Calculated properties

HgInBr (P4/nmm) by r2SCAN+rVV10 → Hg–Hg nearest-neighbor distance 3.04 angstrom, shortest In–Br bond length 3.07 angstrom
FeTi4(PO4)6 (P-1), evaluated at temperature T = 600 K by r2SCAN+U → 50% quantile of the κL-weighted phonon frequency distribution 74 cm-1, 90% quantile of the κL-weighted phonon frequency distribution 394 cm-1
CuP3O9 (P212121) by r2SCAN shifted to the HSE06 gap → refractive index in the long-wavelength limit 1.90, electronic contribution to the dielectric constant 3.59, index of refraction at 589 nm 2.09, static electronic birefringence 0.031, birefringence at 589 nm 0.065, direct absorption onset at α = 1 μm⁻¹ 2.49 eV
PuB6 (Pm-3m), (111) surface, ending in 3 B over Pu by r2SCAN meta-GGA → scalar surface stress ½ Tr f (positive if tensile) 1.2 N/m
Sr3PuO6 (R-3) by Meep, on r2SCAN with the gap of HSE06 → polarization extinction ratio (PER) of the wire grid at 248 nm 6.8 dB, WGP transmittance at 248 nm 75 %
Y4RuCu2In (R-3m) by r2SCAN meta-GGA → reflectivity at 450 nm 41 %, reflectivity at 550 nm 46 %, reflectivity at 633 nm 46 %, reflectivity at 650 nm 46 %
Pd9CuGa2 (P4/mmm) by r2SCAN meta-GGA → EFG tensor eigenvalue Vzz for Cu 0.67 ×10²¹ V/m², copper electric field gradient (EFG) asymmetry parameter 0.00, abs(CQ) for Cu 3.58 MHz, frequency of the uppermost Cu NQR line 1.79 MHz, EFG tensor eigenvalue Vzz for Ga -0.42 ×10²¹ V/m², gallium electric field gradient (EFG) asymmetry parameter 0.00
In2GaVO6 (P-6m2) by r2SCAN meta-GGA → energy lowering from the trial's own spin structure to the most stable one found, whether collinear or non-collinear 0.0 meV per magnetic atom, stabilisation energy of non-collinear magnetic order at fixed crystal structure 0.0 meV per magnetic atom, stabilisation energy of non-collinear magnetic order with respect to the lowest-energy collinear order 0.0 meV per magnetic atom, noncoplanar energy gain ΔE vs. the lowest collinear or coplanar spin arrangement 0.0 meV per magnetic atom, energy gain of the most stable spin configuration, collinear or otherwise, over ferromagnetic alignment 0.0 meV per magnetic atom, magnetisation with non-collinear order allowed 0.20 T